Calculated properties

Calculations on the Ba<sub>2</sub>CoAuN(001) surface (P4/mmm) (terminated by a half layer of CoAu, with Ba<sub>2</sub>N beneath) with DFT-r2SCAN yield a scalar surface stress ½ Tr f (positive if tensile) of 1.0 N/m.